Calculated properties

* orthorhombic Nb₁₆Ba₃O₂₃ [Cmmm], neutral V_O, 4j, frac. coords. 0 0.1 0.5, μ_O at the O-rich limit: r²SCAN energy of formation with atoms fixed at their unrelaxed positions 5.60 eV, net magnetic moment change Δμ 0.0 μ_B
* tetragonal MgScLa₂O [P4/mmm], neutral V_La, La-rich: r²SCAN energy of formation with atoms fixed at their unrelaxed positions 2.23 eV, net magnetic moment change Δμ 0.0 μ_B
* Ba2GaTaO6 [Fm-3m], neutral Ga vacancy, Ga-rich: r²SCAN energy of formation with atoms fixed at their unrelaxed positions 11.38 eV, net magnetic moment change Δμ 1 μ_B
* tetragonal NiCa₂N₂ [I4/mmm], neutral V_Ca, Ca-rich: r²SCAN energy of formation with atoms fixed at their unrelaxed positions 6.73 eV, net magnetic moment change Δμ 0.0 μ_B
* BiTa7O19 [P-6c2], neutral O vacancy, site 4h at 1/3 2/3 0.17, O-rich: r²SCAN energy of formation with atoms fixed at their unrelaxed positions 5.61 eV, net magnetic moment change Δμ 0.0 μ_B
* wurtzite-derived Zn₂PN₃, neutral V_Zn, Zn-rich: r²SCAN energy of formation with atoms fixed at their unrelaxed positions 5.12 eV, net magnetic moment change Δμ 2 μ_B
* A15 SnNb₃, neutral V_Nb, Nb-rich: r²SCAN energy of formation with atoms fixed at their unrelaxed positions 2.18 eV
* triclinic V₂CuO₆ [P1̄], neutral v_V, V-rich: r²SCAN energy of formation with atoms fixed at their unrelaxed positions 16.58 eV, net magnetic moment change Δμ -1 μ_B
* cubic La₂₁Mn₈C₁₂Bi₇ [Fm3̄m], neutral V_La, 4a site (0, 0, 0), La-rich conditions: r²SCAN energy of formation with atoms fixed at their unrelaxed positions 1.46 eV, net magnetic moment change Δμ 0.0 μ_B
* BaPd2S4 [P21/m], neutral S vacancy, site 2e at 0.8 0.25 0.51, S-rich: r²SCAN energy of formation with atoms fixed at their unrelaxed positions 1.14 eV, net magnetic moment change Δμ 0.0 μ_B
* tetragonal Ga₄V₂Zr [I4/mmm], neutral v_Ga, Ga-rich: r²SCAN energy of formation with atoms fixed at their unrelaxed positions 2.56 eV, net magnetic moment change Δμ 0.0 μ_B
* tetragonal Rh₉NbTa₂ [P4/mmm], neutral V_Ta, Ta-rich: r²SCAN energy of formation with atoms fixed at their unrelaxed positions 4.74 eV, net magnetic moment change Δμ 0.0 μ_B
* hexagonal Zn₆La₂Ge₃ [P6̄2m], neutral V_La, La-rich: r²SCAN energy of formation with atoms fixed at their unrelaxed positions 3.82 eV
* trigonal In₃Pt₂ [P3̄m1], neutral V_In, 1a site (0, 0, 0), In-rich conditions: r²SCAN energy of formation with atoms fixed at their unrelaxed positions 1.92 eV, net magnetic moment change Δμ 0.0 μ_B
* cubic ordered GaSb₀.₂₅As₀.₇₅ [P4̄3m], neutral V_As, As-rich: r²SCAN+rVV10 energy of formation with atoms fixed at their unrelaxed positions 3.84 eV
* tetragonal RhNiP [P4/nmm], neutral V_Rh, Rh-rich: r²SCAN energy of formation with atoms fixed at their unrelaxed positions 1.59 eV, net magnetic moment change Δμ 0.0 μ_B
* monoclinic InCuBaF₇ [C2/c], neutral V_Ba, Ba-rich: r²SCAN energy of formation with atoms fixed at their unrelaxed positions 14.03 eV
* beta-FeSi₂, neutral V_Fe, 8f site at (0, 0.19, 0.19), Fe-rich conditions: r²SCAN energy of formation with atoms fixed at their unrelaxed positions 3.86 eV, net magnetic moment change Δμ 0.0 μ_B
* monoclinic Fe₃Y₄B₆ [C2/m], neutral V_Fe, 2a site (0, 0, 0), Fe-rich conditions: r²SCAN energy of formation with atoms fixed at their unrelaxed positions 1.51 eV, net magnetic moment change Δμ 2.1 μ_B
* orthorhombic GaScSr₂O₅, neutral V_O, O-rich growth conditions, 8c site at fractional coordinates (0.14, 0.07, 0.47): r²SCAN energy of formation with atoms fixed at their unrelaxed positions 5.30 eV, net magnetic moment change Δμ 0.0 μ_B
* orthorhombic In₄Rh₂Y₅ [Pbam], neutral V_Y, 2a site (0, 0, 0), Y-rich conditions: r²SCAN energy of formation with atoms fixed at their unrelaxed positions 2.16 eV, net magnetic moment change Δμ 0.0 μ_B
* half-Heusler ScAuSn [F-43m], neutral Sc vacancy, Sc-rich: r²SCAN energy of formation with atoms fixed at their unrelaxed positions 3.37 eV
* monoclinic W₂As₃ [C2/m], neutral V_As, under As-rich conditions, 4i site with fractional coordinates 0.39, 0, 0.87: r²SCAN energy of formation with atoms fixed at their unrelaxed positions 2.69 eV, net magnetic moment change Δμ 0.0 μ_B
* tetragonal ordered In₀.₈Ga₀.₂ [P4/nbm], neutral V_In, In-rich: r²SCAN energy of formation with atoms fixed at their unrelaxed positions 0.58 eV